First-principles data

Compound & Symmetry & System & Functional & Result \\
\hline
monoclinic Am(OH)$_2$Cl & P2$_1$/m, monoclinic & - & r2SCAN & volume 12.5 Å³/atom \\
cubic VMoIrSi & F-43m, cubic & - & r2SCAN & states at the Fermi level 0.24 per eV per atom \\
rhombohedral GaS (gallium(II) sulfide) & R-3m, rhombohedral & point defect H$_{\mathrm{i}}$, in the growth regime where the defect forms most readily & r2SCAN+rVV10 with HSE06 band edges & formation energy with Fermi level in mid gap 1.84 eV \\
Pmc2$_1$ ScAlN$_2$(110) [wurtzite (10-10)]/F-43m AlSb(110) & - & - & r2SCAN+rVV10 & work of separation 1.12 J/m²; shortest distance across 1.89 Å; interface dipole -2.09 eV \\
orthorhombic BiScO$_3$ (bismuth scandate) & Pnma, orthorhombic & point defect Na$_{\mathrm{i}}$ & r2SCAN, against HSE06's band edges & defect's donor level, below the conduction-band bottom 0.74 eV; defect's acceptor level, above the valence-band top 3.08 eV; defect's deepest level, from the nearer band edge 0.74 eV \\
B2 ScZn & Pm-3m & - & LDA & density of states within about 0.4 eV of the Fermi level 0.900 states/eV per atom \\
CoCuO4 & Cmmm & - & HSE06 & formation energy -0.32 eV/atom \\
orthorhombic Sr$_2$CaP$_2$ & Ibam, orthorhombic & - & r2SCAN+rVV10 & bulk modulus 42 GPa \\